| Crystal | Space group | Case | Method | Result |
|---|---|---|---|---|
| Sc4Pd3Au | Pm, #6 | - | MACE-MPA-0 (machine-learned potential) | frequency of the lowest Γ-point optical mode (negative values denote imaginary frequencies) 62.86 cm⁻¹ |
| TiAu2 | I4/mmm, #139 | ε = +2.4% along [100], all other strain components zero | r2SCAN | frequency of the lowest Γ-point optical mode (negative values denote imaginary frequencies) 107.3 cm⁻¹ |
| Ag2ZnSiSSe3 | Cm, #8 | -1.6% (100) biaxial strain | PET-OMAD-S (machine-learned potential) | frequency of the lowest Γ-point optical mode (negative values denote imaginary frequencies) 42.38 cm⁻¹ |
| BTe | R-3m, #166 | - | r2SCAN+D3(BJ) | frequency of the lowest Γ-point optical mode (negative values denote imaginary frequencies) 96.17 cm⁻¹; average high-frequency dielectric constant 8.828; lattice thermal conductivity at 300 K, averaged over x, y and z 48.09 W m-1 K-1; in-plane (⊥ c) lattice thermal conductivity at 300 K 70.75 W m-1 K-1; average κL at 300 K (isotopically pure) 75.42 W m-1 K-1; directionally averaged long-wavelength refractive index 2.971 |